DFT results

Mg6MnAs2 in P-62m, +0.75% uniaxial strain along [0001] by DFT-LDA => DOS within ~0.2 eV of EF 0.655 states/eV per atom, spin polarization ratio near the Fermi energy -47.59 %, highest spin moment of any atom 3.241 μB
hafnium zirconate in Pc, (Sr_Hf + Va_O) complex, compositionally ordered alloy by PBE0 => (0/1-) charge transition level above the VBM 4.61 eV, (1-/2-) charge transition level above the VBM 5.18 eV, (2-/4-) charge transition level above the VBM 5.77 eV
VCaSi2O7 in C2 by r²SCAN+U => upper limit of the energy barrier to polarisation reversal 555 meV atom⁻¹
1T-platinum(IV) selenide in P-3m1, shear strain of +0.75% between the [11-20] and [0001] directions by DFT-LDA (remark: doubtful: it relaxed to a cell whose proportions differ from the given one's by over 8%) => DOS within ~0.2 eV of EF 0.276 states/eV per atom, mean magnitude of the group velocity on the Fermi surface 4.734 10⁵ m/s, elastic strain energy 0.171 meV atom⁻¹, shear stress 0.371 GPa
Sn4Cu3NiLa2 in P-4m2, 119Sn Mössbauer parameters by r2SCAN meta-GGA => average isomer shift relative to CaSnO3 or SnO2 1.81 mm/s
InZnAsTe in R3m, H_i by HSE06 hybrid DFT => (1+/0) charge transition level above the VBM 1.01 eV, (1+/0) charge transition level below the CBM 0.00 eV
C5H12ClGaO in P21/c by r²SCAN+rVV10 shifted to the HSE06 gap => optical absorption edge at 1 μm⁻¹ (direct transitions only) 6.35 eV, computed E_onset − Eg 0.03 eV, optical absorption edge at 10 μm⁻¹ (direct transitions only) 7.02 eV, direct optical absorption coefficient α at λ = 589 nm 0.00 per μm, ideal solar cell efficiency η (thickness L = 0.5 μm, direct absorption) 0.0 %
Ca3La4, (101) film, about 11 Å thick ({771} on the underlying cubic axes), with Li for the outermost Ca by BLYP => DOS within ~0.2 eV of EF 1.391 states/eV per atom
Rh2HfSi2 in I4/mmm by r2SCAN meta-GGA => ρλ product along the least favorable axis 17.2 ×10⁻¹⁶ Ω m²
zinc blende gallium(III) antimonide, (Be_Ga + H_i) complex by HSE06 hybrid DFT => binding energy for Fermi level at the valence band maximum (isolated defects minus complex) 0.51 eV, binding energy for Fermi level in the middle of the gap (isolated defects minus complex) 0.51 eV, binding energy for neutral defects (isolated defects minus complex) 1.26 eV
MgTaNbO6 in P21212, at 300 K by r2SCAN meta-GGA => frequency at 50% cumulative lattice thermal conductivity for 100 nm grains 72 1/cm, frequency at 90% cumulative lattice thermal conductivity for 100 nm grains 251 1/cm
GaInS2 in I4/mcm by r2SCAN meta-GGA => ρλ product along the least favorable axis 619 ×10⁻¹⁶ Ω m²
a-Al0.5N0.5, Si_Al, average over sites by HSE06 hybrid DFT (remark: this method missed its lab check in oxides; a learned potential made the glass; only 2 of 6 sites gave a value) => vertical charge transition level above the VBM, charge 0 to +1 1.14 eV, vertical transition level (0 → +1), depth below the conduction band minimum 2.37 eV, vertical charge transition level above the VBM, charge 0 to -1 3.87 eV, vertical transition level (0 → -1), depth below the conduction band minimum -0.35 eV
Cu3Mn in Pmmn by r2SCAN meta-GGA => 3d-projected electron count per Mn site in the occupied bands 5.6, EF-referenced center of mass of the occupied Mn 3d partial DOS -3.17 eV, 3d-projected electron count per Cu site in the occupied bands 9.8, EF-referenced center of mass of the occupied Cu 3d partial DOS -3.21 eV
Cd2Rb2TeO6 in C2/m by r²SCAN with spin–orbit coupling => energy separation of the spin-split valence bands 0.00 meV, VB spin-splitting coefficient α 0.00 eV Å, spin-splitting energy ΔE (CB) 0.00 meV, conduction-band spin-splitting coefficient α 0.00 eV Å
RhHoSi in Pnma by r2SCAN meta-GGA => imaginary dielectric function ε2 (interband only) at 3 eV 12, imaginary dielectric function ε2 (interband only) at 5 eV 7.7
strontium cobalt vanadate in I41cd by r²SCAN+U => computed minimum direct energy gap 2.82 eV, bandgap calculated with spin–orbit coupling (SOC) 2.81 eV
PdCuCl6 in C2/m by r²SCAN+rVV10 => me* (2° from [101]) 2.2 mₑ, electron effective mass along the b axis 7.8 mₑ, me* (2° from [10−1]) 29 mₑ
Tl2Se in R-3m by r²SCAN+rVV10 => atomic volume 32.0 Å3/atom
SnAgTeS4 in Imma by HSE06 hybrid DFT => computed bandgap energy 0.00 eV
In2Pt9Rh in P4/mmm by r²SCAN with spin–orbit coupling => spin magnetization 0.16 T
TaNdSr2O6 in P21/c, hole transport by HSE06 hybrid DFT (remark: The holes are so heavy that they may hop rather than move in bands, which the calculation assumes) => 600 K Seebeck coefficient when doped to 1e+18 carriers per cubic centimeter 839 μV K⁻¹, 600 K Seebeck coefficient when doped to 1e+19 carriers per cubic centimeter 641 μV K⁻¹, 600 K Seebeck coefficient when doped to 1e+20 carriers per cubic centimeter 442 μV K⁻¹, 600 K Seebeck coefficient when doped to 1e+21 carriers per cubic centimeter 244 μV K⁻¹
GaSr2GeP in P21/m by HSE06 with spin–orbit coupling => Seebeck coefficient α at 300 K without doping 231 μV K⁻¹, Seebeck coefficient α at 600 K without doping 126 μV K⁻¹, Seebeck coefficient α at 900 K without doping 90 μV K⁻¹
Si(110) with a Sc3CoC4 overlayer by r2SCAN meta-GGA => energy per unit interface area 0.41 J m-2